Simulation summary

| Formula | Symmetry | Theory | Remark | Result |
|---|---|---|---|---|
| amorphous Al57B22Ge16Ti5 oxide | - | r2SCAN+rVV10 | a learned potential made the glass | mass density (ρ) 3.206 g/cm^3; Young's modulus 114.792 GPa; avg. CN of cations 4.316; average bond length d_avg 1.746 angstrom; ΔE_f -2.789 eV/atom |
| Ta2W5 | R-3m | DFT-r2SCAN | - | calculated density 18.56 g/cm^3; mean nearest-neighbour (NN) spacing 2.754 angstrom; unit-cell parameter a 4.515 angstrom; c-axis length 19.48 angstrom; ⟨d_NN⟩ (Ta site, 14-fold coordination) 2.955 angstrom |